Calculated properties

SbNO₂F₆ in No. 65 by rev-vdW-DF2 → reflectance at 589 nm 5.743 %, n(589 nm) 1.630, extinction coefficient k at 589 nm 0.000, n(193 nm) 1.868, extinction coefficient k at 193 nm 0.310